Computed values

According to r2SCAN, SnPbGe2 (space group P3m1, no. 156) has a density of 6.451 g/cm³, a mean distance to the nearest neighbour of 2.683 Å, a lattice constant a of 4.411 Å, a lattice constant c of 21.59 Å and a mean distance from the Pb site to its 4 nearest neighbours of 2.723 Å.